{"formula": "hexagonal DyPd₂Sn", "sg": "P6₃/mmc", "xc": "PBEsol, quasi-harmonic to first order, at constant pressure, with the electrons' part, if any", "heat capacity at constant pressure at 300 K by PBEsol [J/(mol K)]": 100.4}
{"formula": "cubic CsPaSe₃", "sg": "Pm3̄m", "xc": "PBEsol, quasi-harmonic to first order, at constant pressure, with the electrons' part, if any", "heat capacity at constant pressure at 300 K by PBEsol [J/(mol K)]": 122.0}
{"formula": "tetragonal ThAu₂Al₂", "sg": "I4/mmm", "xc": "PBEsol, quasi-harmonic to first order, at constant pressure, with the electrons' part, if any", "heat capacity at constant pressure at 300 K by PBEsol [J/(mol K)]": 120.5}
{"formula": "tetragonal La₂Rh₂In", "sg": "P4/mbm", "xc": "PBEsol, quasi-harmonic to first order, at constant pressure, with the electrons' part, if any", "heat capacity at constant pressure at 300 K by PBEsol [J/(mol K)]": 129.0}
{"formula": "YPtSb", "sg": "P63mc", "xc": "PBEsol, quasi-harmonic to first order, at constant pressure, with the electrons' part, if any", "heat capacity at constant pressure at 300 K by PBEsol [J/(mol K)]": 74.1}
{"formula": "L12 LuAl₃", "sg": "Pm3̄m", "xc": "PBEsol, quasi-harmonic to first order, at constant pressure", "heat capacity at constant pressure at 300 K by PBEsol [J/(mol K)]": 94.0}
{"formula": "tetragonal ThB₄ (thorium tetraboride)", "sg": "P4/mbm", "xc": "PBEsol, quasi-harmonic to first order, at constant pressure, with the electrons' part, if any", "heat capacity at constant pressure at 300 K by PBEsol [J/(mol K)]": 77.0}
{"formula": "trigonal Y₂CH₂", "sg": "P3̄m1", "xc": "PBEsol, quasi-harmonic to first order, at constant pressure", "heat capacity at constant pressure at 300 K by PBEsol [J/(mol K)]": 81.0}
{"formula": "cubic Sc₄Pt₇Ga₆", "sg": "Im3̄m", "xc": "PBEsol, quasi-harmonic to first order, at constant pressure", "heat capacity at constant pressure at 300 K by PBEsol [J/(mol K)]": 413}
{"formula": "orthorhombic RbOH (rubidium hydroxide)", "sg": "Cmc2₁", "xc": "PBEsol, quasi-harmonic to first order, at constant pressure", "heat capacity at constant pressure at 300 K by PBEsol [J/(mol K)]": 56.7}